Compound  Space group  Case  Theory  Remark  Result
La2Ag3Al  Cm  -  r²SCAN  -  plasma frequency 2.80 eV; rms Fermi velocity 3.42 ×10⁵ m/s; resistivity times mean free path 24.0 ×10⁻¹⁶ Ω m²; lowest plasma frequency 2.31 eV; highest plasma frequency 3.09 eV; resistivity times mean free path along best axis 20.6 ×10⁻¹⁶ Ω m²
tetragonal PbSiGe6  I-4  biaxially strained by +2% in the (001) plane  r²SCAN  without LO-TO splitting  highest zone-center phonon frequency 349 cm-1
rhombohedral ordered CdS0.25Se0.75  R3m  -  PBEsol  -  lowest optical phonon at the zone centre (negative if imaginary) 27.59 cm⁻¹
NaScSn2F8  P-1  -  r2SCAN+rVV10  -  mean electron effective mass 0.86 m_e
cubic VMnRuSi  F-43m  -  r²SCAN  -  permittivity at 633 nm (ε1) 28; permittivity at 633 nm (ε2) 49
orthorhombic La2Al  Pnma  -  r²SCAN  -  density 5.48 g/cm³
orthorhombic SrZnO2  Pnma  O_i center, Δμ at the growth limit of lowest defect ΔH_f  r2SCAN with HSE06 band edges  -  formation energy with Fermi level in mid gap 1.76 eV
HfGeTe  P4/nmm  -  r²SCAN  -  electrons per atom (filled shells, Hf 5d) 3.0; electrons per atom (filled shells, Ge 4s) 1.3; band centre from the Fermi level (filled shells, Ge 4s) -8.85 eV; electrons per atom (filled shells, Ge 4p) 2.8; electrons per atom (filled shells, Te 5s) 1.7; band centre from the Fermi level (filled shells, Te 5s) -11.60 eV
tetragonal NaSn3Se4 (101) surface  I4/mmm  -  r2SCAN+rVV10  -  surface energy 0.38 J/m2
2H-TaS2  P63/mmc  +1.5% uniaxial strain along [11-20]  r2SCAN+D3(BJ)-ATM  -  density of states within about 0.2 eV of the Fermi level 0.772 states/eV per atom; energy relative to the unstrained cell 2.429 meV/atom; uniaxial stress, positive in tension 2.641 GPa
orthorhombic Zr5In  Cmmm  -  r²SCAN  -  lowest optical phonon at the zone centre (negative if imaginary) 105.1 cm⁻¹
rhombohedral Hf2VS3Se3  R3  -  r2SCAN+rVV10  -  lowest optical phonon at the zone centre (negative if imaginary) 62.08 cm⁻¹